1. a-SiC2.346N0.5 (2.732 g/cc): r2SCAN+rVV10 (remark: a learned potential made the glass) vibrational entropy (300 K) 1.007 k_B per atom, zero-point energy (ZPE) 131 meV atom⁻¹